Formula; Space group; Functional; Remark; Result
PdCu2Si; I-4m2; PBEsol; -; "unit cell volume 98.91 Å³; number of formula units Z 2"
omega-Ta; -; SCAN; -; "unit cell volume 53.69 Å³; number of atoms in the cell 3"
CsGdHgTe₃; Cmcm; r²SCAN+rVV10; -; "unit cell volume (24 atoms) 890.4 Å³; volume per atom 37.10 Å³"
In₂Te₃; Imm2; PET-MAD (a learned potential that was trained on r²SCAN), at its own relaxed structure and not DFT's; -; "unit cell volume 369.4 Å³; number of formula units Z 2"
Ba₅Ga₂Se₈; Cmce; r²SCAN+rVV10; -; unit cell volume (Z = 8) 3586 Å³
Ni₂H₃AsO₆; Cm; r²SCAN+rVV10; -; "unit cell volume (24 atoms) 205.2 Å³; volume per atom 8.550 Å³"
Fe₃GeH; Pm3̄m; r2SCAN; -; "unit cell volume 51.45 Å³; number of formula units Z 1"
TaTi₂Cr₄Mo; Pmmm; N12; -; "unit cell volume 108.6 Å³; number of atoms in the cell 8"
Cd₂HgZnTe₄; P3m1; PBEsol; -; "unit cell volume 261.0 Å³; number of formula units Z 1"
AlB4N5; I-4m2; r2SCAN; -; "unit cell volume (20 atoms) 134.2 Å³; volume per atom 6.709 Å³"
KBa₂O₆Br; R3̄; GAM; -; unit cell volume (hexagonal axes, Z = 3) 476.8 Å³
LiBiO₂(OH)₂; C2/c; r²SCAN+D4; -; "unit cell volume 337.6 Å³; number of formula units Z 4; volume per atom 10.55 Å³"
delafossite AgInO₂; -; PBEsol; -; "unit cell volume (hexagonal axes) 175.6 Å³; number of atoms in the cell 12"
CaCuTeF; P4/nmm; PBEsol+D3(BJ); -; "unit cell volume 139.4 Å³; number of formula units Z 2"
Ru₅CoAl₄; P4/mmm; PBEsol; -; "unit cell volume (10 atoms) 129.3 Å³; volume per atom 12.93 Å³"
Rb₂Co₃Se₄; Ibam; r²SCAN+rVV10; -; "unit cell volume 902.9 Å³; number of atoms in the cell 36; volume per atom 25.08 Å³"
TiSn₂Pt₂S₁₀; P3m1; r²SCAN+rVV10; -; "unit cell volume 308.7 Å³; number of formula units Z 1"
BiAs₃; R3̄m; PBEsol; -; unit cell volume (hexagonal axes, 24 atoms) 608.1 Å³
Zr₂TiMoN₄; I4̄m2; PBEsol; -; "unit cell volume 171.4 Å³; number of formula units Z 2"
AlPO₄; Fddd; r²SCAN+rVV10; -; unit cell volume (Z = 16) 1976 Å³
LaGa2Cu3O6; C2/m; PBEsol; doubtful: it relaxed to a cell whose proportions differ from the given one's by over 8%; unit cell volume (Z = 2) 307.6 Å³
WRu₂Ni; P4/mmm; r2SCAN; -; unit cell volume (4 atoms) 53.19 Å³
Mo4S4SeTe3; Cm; SevenNet-l3i5+D3(BJ) (machine-learned potential); -; "unit cell volume 480.4 Å³; number of formula units Z 2; volume per atom 20.01 Å³"
InBN₂; P6̄m2; rev-vdW-DF2; -; "unit cell volume 60.95 Å³; number of atoms in the cell 4"
Ru₂CuZn; P4mm; r2SCAN; -; "unit cell volume 52.16 Å³; number of formula units Z 1; volume per atom 13.04 Å³"
Ta₂PtCu₃; R3̄m; PET-MAD-S 1.6 (machine-learned potential); -; "unit cell volume (hexagonal axes) 254.8 Å³; number of atoms in the cell 18"
NaY₃Sc₄Si₃Te; P4/nmm; r2SCAN; -; unit cell volume (Z = 2) 569.0 Å³
Cd₂SeTe; P3m1; PBEsol; -; "unit cell volume 123.0 Å³; number of formula units Z 1"
Ba2LaTaO6; Fm-3m; r2SCAN; -; unit cell volume (40 atoms) 657.6 Å³
Na₂CuAs; Cmcm; r2SCAN; -; "unit cell volume 331.0 Å³; number of formula units Z 4"
Ba₃Ag₃Al₂CdGe₆; F222; r2SCAN; -; "unit cell volume 1382 Å³; number of atoms in the cell 60"
Ge₂Si₃C₃Sn₂; R3m; PBEsol; -; "unit cell volume (hexagonal axes) 498.4 Å³; number of formula units Z 3"